r²SCAN predicts that HgPb2F6 [Cmce] has a total magnetic moment of 0.00 μB per formula unit.
vdW-DF-cx gives KEuGeS4 [P21] a total magnetic moment of 6.1 μB per formula unit.
PBEsol gives L12 Pd3Au [Pm-3m] a total magnetic moment of 0.00 μB per formula unit.
r²SCAN predicts that Al3AuMg2 [P6_3/mmc] has a total magnetic moment of 0.00 μB per formula unit.
r²SCAN gives FeAgO4 [I-4] (remark: another spin order may be lower) a total magnetic moment of 1.09 μB per formula unit.
r²SCAN predicts that FeBa2H6 [Fm-3m] has a total magnetic moment of 0.00 μB per formula unit.
r²SCAN gives VMgF6 [C2/m] a total magnetic moment of 1.00 μB per formula unit.
PBE+U gives CrNa3O3 [P2_13] (remark: another spin order may be lower) a total magnetic moment of 3.00 μB per formula unit.
PBEsol gives Zn2Au4Pm [I4/mmm] (remark: 4f moments left out) a total magnetic moment of 0.00 μB per formula unit.
r²SCAN gives CaN2 [Cmcm] a total magnetic moment of 0.00 μB per formula unit.
r²SCAN predicts that Al3Sc4Li [P4/mmm] has a total magnetic moment of 0.00 μB per formula unit.
PBEsol gives CeOBiS2 [P4/nmm] a total magnetic moment of 0.71 μB per formula unit.
r²SCAN predicts that Nb2KO4F2 [P3_221] has a total magnetic moment of 0.00 μB per formula unit.
HSE06+D3 predicts that HgCd4S5 [R3m] has a total magnetic moment of 0.00 μB per formula unit.
PBE gives Co3HfSi2 [P6/mmm] a total magnetic moment of 0.00 μB per formula unit.
LDA gives Zn2AuK [R-3m] a total magnetic moment of 0.00 μB per formula unit.
r2SCAN+rVV10 predicts that ScGeTe3 [P21/m] has a total magnetic moment of 0.00 μB per formula unit.
HSE06+D3 gives MnBr2 [P-3m1] (remark: D3 may have made this false; in its own antiferromagnetic order) a total magnetic moment of 0.00 μB per formula unit.
PBE gives AlCoLa2O6 [P4/mmm] (remark: doubtful; another spin order may be lower) a total magnetic moment of 1.13 μB per formula unit.
PBEsol gives LiAsO3 [C2/m] a total magnetic moment of 0.00 μB per formula unit.
HSE06 predicts that ZrBa3O5 [Immm] has a total magnetic moment of 0.00 μB per formula unit.
r2SCAN+U gives Mn4Ca5O10 [C2] (remark: the magnetic order is undecided) a total magnetic moment of 18.00 μB per formula unit.
SCAN predicts that IrCo5MoW [Amm2] (remark: another spin order may be lower) has a total magnetic moment of 3.82 μB per formula unit.
r2SCAN+rVV10 gives Mn4Sb2Te [I-4m2] a total magnetic moment of 0.00 μB per formula unit.